When KBiO2 (space group P2/c, no. 13) is calculated with DFT-r2SCAN, the unit cell volume is 149.9 Å³ and the number of atoms in the cell is 8. When AgIn4 (space group R-3m, no. 166) is calculated with DFT-r2SCAN, the unit cell volume (hexagonal axes) is 360.9 Å³ and the number of formula units Z is 3. We ran MS1 on Sc3PS2 (space group Immm) and found that its cell volume V is 220.6 Å³ and its number of formula units Z is 2. We ran r2SCAN+D3(BJ) on Bi2O3 (bismuth sesquioxide) (space group Fd-3m, no. 227) and found that its unit-cell volume (Z = 16) is 1399 Å³. We ran DFT-PBEsol on Y2Ni2Si (space group Immm) and found that its conventional cell volume (10 atoms) is 173.2 Å³ and its volume per atom is 17.32 Å³. When RuCu2Al3 (space group P4/mmm, no. 123) is calculated with MS1, the volume of the unit cell (6 atoms) is 78.42 Å³. When CsRb2WO3F3 (space group R3) is calculated with DFT-r2SCAN, the conventional cell volume (hexagonal axes, 30 atoms) is 589.9 Å³. When Ag7BiCr8Zr8S32 (space group Fmm2, no. 42) is calculated with DFT-r2SCAN, the unit cell volume is 4684 Å³ and the number of atoms in the cell is 224. When CoPS (cobalt phosphosulphide) (space group P2_13, no. 198) is calculated with DFT-PBEsol, the unit cell volume (12 atoms) is 152.4 Å³. We ran MACE-MPA-0 (machine-learned potential) on PdAg2Te (space group Cmcm, no. 63) and found that its unit cell volume is 335.2 Å³, its number of atoms in the cell is 16 and its volume per atom is 20.95 Å³. When VMoGeSi3 (space group Amm2, no. 38) is calculated with PET-OMat-S (machine-learned potential), the unit-cell volume is 164.4 Å³ and the number of atoms in the cell is 12. We ran DFT-HSE06 on Li2MoO3(TeO3) (space group P21/c) and found that its unit cell volume is 491.2 Å³ and its number of atoms in the cell is 40. We ran PET-OMAD-S (machine-learned potential) on BeGaAlSe4 (space group I-4, no. 82) and found that its unit cell volume (Z = 2) is 307.4 Å³. We ran DFT-r2SCAN on Ca2SF2 (space group I4/mmm, no. 139) and found that its unit cell volume (10 atoms) is 165.4 Å³ and its volume per atom is 16.54 Å³. When AsSI (space group P21/c) is calculated with r2SCAN+rVV10, the unit-cell volume (Z = 4) is 349.6 Å³ and the volume per atom is 29.13 Å³. We ran DFT-r2SCAN on lonsdaleite (carbon) (space group P6_3/mmc, no. 194) and found that its unit cell volume is 22.62 Å³ and its number of atoms in the cell is 4. When Gd3GaO6 (space group R3, no. 146) is calculated with MACE-MPA-0 (machine-learned potential), the unit cell volume (hexagonal axes) is 417.7 Å³ and the number of formula units Z is 3. When Ti2TaRe2Ag2 (space group I4/mmm, no. 139) is calculated with DFT-r2SCAN, the volume of the unit cell is 224.8 Å³ and the number of formula units Z is 2. We ran PET-OMat-S (machine-learned potential) on Ba2Bi3 (space group Immm, no. 71) and found that its cell volume V (10 atoms) is 398.0 Å³. We ran r2SCAN+rVV10 on C12H19Cl2N3OPd (space group P-1) and found that its cell volume is 744.8 Å³ and its number of atoms in the cell is 76. When Ga2AlN3 (space group P3m1, no. 156) is calculated with PET-OMAD-S+D3(BJ) (machine-learned potential), the conventional cell volume is 65.36 Å³, the number of formula units Z is 1 and the volume per atom is 10.89 Å³. When Zr3Bi2 (space group R-3m, no. 166) is calculated with DFT-PBEsol, the unit cell volume (hexagonal axes, Z = 6) is 747.7 Å³. We ran DFT-r2SCAN on CsLuMnTe3 (space group Cmcm, no. 63) and found that its volume of the conventional unit cell is 875.5 Å³ and its number of atoms in the cell is 24. We ran r2SCAN+rVV10 on TaVO2F6 (space group Amm2, no. 38) and found that its unit cell volume (Z = 2) is 246.2 Å³.